Simulation summary

Crystal & Symmetry & Method & Remark & Formation energy [eV per atom] \\
\hline
Li2AgAsSe4 & I-4 & r2SCAN+rVV10 & - & -0.56 \\
lanthanum nickel iridium boride (La2NiIrB2) & P2_1 & PBEsol & - & -0.52 \\
lithium nickel silicide (Li2NiSi2) & P-3m1 & PBEsol & - & -0.36 \\
EuH2SiO4 & I-42d & r²SCAN & - & -2.38 \\
TiRu2 intermetallic & Fd-3m & WC & - & -0.14 \\
Sr2Au3Ga intermetallic & Pmm2 & HSE06 & - & -0.67 \\
Mn4GaSiC2 & P-6m2 & r²SCAN & - & -0.14 \\
Rb3Tl3MgBr8 & R-3m & r2SCAN+rVV10 & - & -1.48 \\
Zn6HgSe3Te4 & R3m & PBEsol & - & -0.43 \\
orthorhombic gadolinium orthochromite & - & rMS-RPBEl & not the ground state; doubtful: it includes the strain energy of another functional's geometry & -2.69 \\
tantalum ruthenium germanide (Ta5Ru6Ge) & Immm & r²SCAN & - & -0.41 \\
rubidium sodium uranium selenide (Rb2NaUSe4) & P2/m & r2SCAN+rVV10 & - & -1.45 \\
lithium lead oxide (LiPb3O6) & R3 & vdW-DF-cx & - & -1.09 \\
KTa3O6(TeO3)2 & Pbcm & r²SCAN & - & -2.40 \\
tantalum vanadium nitride (Ta2VN5) & P2_1/c & r²SCAN & - & -1.07 \\
Cs3U2Ge2O11 & P2_1/c & r2SCAN+U & - & -2.65 \\
TiNb14In intermetallic & P4/mmm & r²SCAN & - & -0.01 \\
Ti3Ru2Al intermetallic & P4/mmm & r²SCAN & - & -0.67 \\
ScRh6In5 intermetallic & Cmmm & r²SCAN & - & -0.66 \\
Rb3Sb2OCl10 & I4/mmm & r2SCAN+rVV10 & - & -1.56 \\
CsGd2Ag3Te5 & Cmcm & r2SCAN+rVV10 & - & -1.04 \\
V6AlSn intermetallic & P3 & HSE06 & doubtful: it includes the strain energy of another functional's geometry & -0.18 \\
copper silver aluminum telluride (CuAgAl2Te4) & P1 & MS2 & doubtful: it includes the strain energy of another functional's geometry & -0.30 \\
barium copper silicide (Ba2CuSi3) & Fddd & r²SCAN & - & -0.50 \\